Computed values

With r2SCAN, we obtain for Zr3As4O20 (space group P-1) a Pugh's ratio B/G of 1.83, a longitudinal speed of sound of 4.23 km s⁻¹, a shear sound velocity of 2.38 km s⁻¹, an average sound velocity of 2.65 km s⁻¹, a θD of 312 K and a minimum lattice thermal conductivity κ_min of 0.79 W/(m·K).
With r2SCAN, we obtain for Mg2Rh5GaB2 (space group P4/mbm) (remark: metallic, and in good metals electrons carry most of the heat) a Pugh's ratio B/G of 2.00, a longitudinal speed of sound of 6.23 km s⁻¹, a shear sound velocity of 3.41 km s⁻¹, an average sound velocity of 3.80 km s⁻¹, a θD of 486 K and a minimum lattice thermal conductivity κ_min of 1.3 W/(m·K).
With r2SCAN, we obtain for Zr8C3Sb2N3 (space group P-3m1) (remark: metallic, and in good metals electrons carry most of the heat) a Pugh's ratio B/G of 2.11, a longitudinal speed of sound of 6.45 km s⁻¹, a shear sound velocity of 3.47 km s⁻¹, an average sound velocity of 3.88 km s⁻¹, a θD of 468 K and a minimum lattice thermal conductivity κ_min of 1.2 W/(m·K).
Calculations on Bi2RhMg (space group P-3m1) with r2SCAN (remark: metallic, and in good metals electrons carry most of the heat) yield a Pugh's ratio B/G of 2.73, a longitudinal speed of sound of 3.29 km s⁻¹, a shear sound velocity of 1.63 km s⁻¹, an average sound velocity of 1.83 km s⁻¹, a θD of 189 K and a minimum lattice thermal conductivity κ_min of 0.44 W/(m·K).
Calculations on MnNb2 (space group I4/mmm) with r2SCAN (remark: metallic, and in good metals electrons carry most of the heat) yield a Pugh's ratio B/G of 2.77, a longitudinal speed of sound of 6.02 km s⁻¹, a shear sound velocity of 2.97 km s⁻¹, an average sound velocity of 3.33 km s⁻¹, a θD of 397 K and a minimum lattice thermal conductivity κ_min of 1.1 W/(m·K).
Calculations on Ba5LaSe6 (space group C2/m) with r2SCAN+rVV10 (remark: metallic, and in good metals electrons carry most of the heat) yield a Pugh's ratio B/G of 1.76, a longitudinal speed of sound of 3.90 km s⁻¹, a shear sound velocity of 2.22 km s⁻¹, an average sound velocity of 2.47 km s⁻¹, a θD of 226 K and a minimum lattice thermal conductivity κ_min of 0.44 W/(m·K).
Calculations on Cu2NiAsS4 (space group I-42m) with r2SCAN (remark: metallic, and in good metals electrons carry most of the heat) yield a Pugh's ratio B/G of 2.73, a longitudinal speed of sound of 5.08 km s⁻¹, a shear sound velocity of 2.52 km s⁻¹, an average sound velocity of 2.83 km s⁻¹, a θD of 322 K and a minimum lattice thermal conductivity κ_min of 0.82 W/(m·K).
With r2SCAN, we obtain for Al3Y2Si (space group Pmm2) (remark: metallic, and in good metals electrons carry most of the heat) a Pugh's ratio B/G of 1.48, a longitudinal speed of sound of 6.11 km s⁻¹, a shear sound velocity of 3.65 km s⁻¹, an average sound velocity of 4.04 km s⁻¹, a θD of 435 K and a minimum lattice thermal conductivity κ_min of 0.98 W/(m·K).
With r2SCAN, we obtain for Mn2Pd4InSb (space group R-3m) (remark: metallic, and in good metals electrons carry most of the heat) a Pugh's ratio B/G of 4.64, a longitudinal speed of sound of 4.22 km s⁻¹, a shear sound velocity of 1.73 km s⁻¹, an average sound velocity of 1.96 km s⁻¹, a θD of 229 K and a minimum lattice thermal conductivity κ_min of 0.66 W/(m·K).
With r2SCAN, we obtain for PdS (space group P42/mmc) a Pugh's ratio B/G of 5.19, a longitudinal speed of sound of 4.78 km s⁻¹, a shear sound velocity of 1.87 km s⁻¹, an average sound velocity of 2.12 km s⁻¹, a θD of 237 K and a minimum lattice thermal conductivity κ_min of 0.67 W/(m·K).
Calculations on Ta3P6TeO24 (space group R3) with r2SCAN yield a Pugh's ratio B/G of 1.91, a longitudinal speed of sound of 4.60 km s⁻¹, a shear sound velocity of 2.55 km s⁻¹, an average sound velocity of 2.84 km s⁻¹, a θD of 348 K and a minimum lattice thermal conductivity κ_min of 0.91 W/(m·K).
With r2SCAN, we obtain for ZnZrHfN (space group Cmcm) (remark: metallic, and in good metals electrons carry most of the heat) a Pugh's ratio B/G of 1.59, a longitudinal speed of sound of 5.48 km s⁻¹, a shear sound velocity of 3.21 km s⁻¹, an average sound velocity of 3.56 km s⁻¹, a θD of 427 K and a minimum lattice thermal conductivity κ_min of 1.1 W/(m·K).
With r2SCAN, we obtain for Al2Pd6Ca3 (space group Im-3m) (remark: metallic, and in good metals electrons carry most of the heat) a Pugh's ratio B/G of 2.15, a longitudinal speed of sound of 4.73 km s⁻¹, a shear sound velocity of 2.53 km s⁻¹, an average sound velocity of 2.83 km s⁻¹, a θD of 313 K and a minimum lattice thermal conductivity κ_min of 0.75 W/(m·K).
With r2SCAN, we obtain for Bi4Nb5 (space group I4/m) (remark: metallic, and in good metals electrons carry most of the heat) a Pugh's ratio B/G of 2.50, a longitudinal speed of sound of 3.49 km s⁻¹, a shear sound velocity of 1.78 km s⁻¹, an average sound velocity of 2.00 km s⁻¹, a θD of 209 K and a minimum lattice thermal conductivity κ_min of 0.49 W/(m·K).
Calculations on Pt3Pd3Hf2 (space group Pmmm) with r2SCAN (remark: metallic, and in good metals electrons carry most of the heat) yield a Pugh's ratio B/G of 2.11, a longitudinal speed of sound of 4.71 km s⁻¹, a shear sound velocity of 2.54 km s⁻¹, an average sound velocity of 2.83 km s⁻¹, a θD of 335 K and a minimum lattice thermal conductivity κ_min of 0.86 W/(m·K).
With r2SCAN+U, we obtain for BiNiO(AsO4) (space group P-1) a Pugh's ratio B/G of 1.86, a longitudinal speed of sound of 4.42 km s⁻¹, a shear sound velocity of 2.47 km s⁻¹, an average sound velocity of 2.75 km s⁻¹, a θD of 347 K and a minimum lattice thermal conductivity κ_min of 0.94 W/(m·K).